* CoIrBi6 (space group C2/m): r2SCAN+rVV10 states at the Fermi level per eV per atom of its element (Co 3d) 0.043, states at the Fermi level per eV per atom of its element (Ir 5d) 0.025, states at the Fermi level per eV per atom of its element (Bi 6s) 0.002, states at the Fermi level per eV per atom of its element (Bi 6p) 0.044
* pretulite (ScPO$_{4}$), scandium self-interstitial (Sc$_{i}$), in the growth limit that most favours this defect: r2SCAN with HSE06 band edges formation energy with Fermi level at valence band top (charge +3) -5.61 eV, formation energy with Fermi level at valence band top (charge +2) -1.93 eV, formation energy with Fermi level at valence band top (charge +1) 2.44 eV, formation energy with Fermi level at valence band top (charge 0) 7.28 eV